DFT results

CdSiN$_{2}$ (space group No. 122), valence-band holes | HSE06 + SOC | thermopower at 900 K for a doping level of 1e+18 cm⁻³: 819 μV K⁻¹ | thermopower at 900 K for a doping level of 1e+19 cm⁻³: 621 μV K⁻¹ | thermopower at 900 K for a doping level of 1e+20 cm⁻³: 424 μV K⁻¹ | thermopower at 900 K for a doping level of 1e+21 cm⁻³: 236 μV K⁻¹
V (110)/ML WS$_{2}$ junction | r2SCAN+rVV10 with HSE06 band edges (remark: this method failed a lab check: a barrier's change between two contacts, against spectra) | barrier height Φ$_{Bn}$: 0.851 eV | barrier height Φ$_{Bp}$: 1.216 eV